DFT results

LaSr12Ba4AsS16 in #2, neutral sulfur vacancy, S-rich conditions
functional: r2SCAN+rVV10
energy of formation: 5.33 eV

CuYGeS3 in #11
functional: GGA-PBEsol
transverse wave speed cT in a polycrystalline solid: 2.290 km/s
Debye temperature from elastic constants: 279.8 K